First-principles data

We ran AM05 on anti-CdI2-type Ta<sub>2</sub>C and found that its cell volume is 40.60 Å³, its number of atoms in the cell is 3 and its volume per atom is 13.53 Å³.
We ran optB88-vdW on GeBiTe3 (space group R-3) and found that its cell volume V (hexagonal axes, Z = 6) is 1035 Å³ and its volume per atom is 34.49 Å³.
When Ni<sub>4</sub>N (space group P-43m) is calculated with DFT (PBEsol), the volume of the conventional unit cell (Z = 1) is 51.58 Å³.
When ordered La<sub>3</sub>Al<sub>0.5</sub>In<sub>0.5</sub>C (space group Fm-3m) is calculated with TPSS, the unit-cell volume is 1129 Å³ and the number of atoms in the cell is 40.
We ran r2SCAN+SOC on TiTa<sub>2</sub>C<sub>2</sub> (space group Immm) and found that its cell volume (Z = 2) is 127.0 Å³.
When ordered Ga<sub>0.75</sub>Al<sub>0.25</sub>As (space group P3m1) is calculated with SevenNet-0+D3(BJ) (machine-learned potential), the unit cell volume (8 atoms) is 183.2 Å³ and the volume per atom is 22.90 Å³.
We ran r2SCAN meta-GGA on V<sub>3</sub>N<sub>2</sub> (space group P6<sub>3</sub>/mmc) and found that its cell volume is 96.40 Å³, its number of formula units Z is 2 and its volume per atom is 9.640 Å³.
We ran r2SCAN meta-GGA on CrMnFe2 (space group F-43m) and found that its unit cell volume (16 atoms) is 198.1 Å³.
We ran r2SCANh on FeB-type TiSi (space group Pnma) and found that its unit-cell volume (Z = 4) is 116.8 Å³.
When RuPdAl2 (space group P4/mmm) is calculated with r2SCAN meta-GGA, the volume of the unit cell (4 atoms) is 54.16 Å³.
We ran PET-OMAD-S (machine-learned potential) on RuPt<sub>2</sub>Li (space group P4/mmm) and found that its unit-cell volume (4 atoms) is 56.10 Å³.
When YMnSb<sub>2</sub> (space group P4/nmm) is calculated with PET-OMat-S (machine-learned potential), the volume of the unit cell (8 atoms) is 191.2 Å³.